DFT results

compound & space group & functional & stiffness coefficient c$_{44}$ [GPa] & stiffness coefficient c$_{55}$ [GPa] & stiffness coefficient c$_{66}$ [GPa] \\
\hline
LaY$_2$RhPd$_2$Sn$_3$ & Amm2 & r2SCAN & 48.5 & 57.7 & 40.1 \\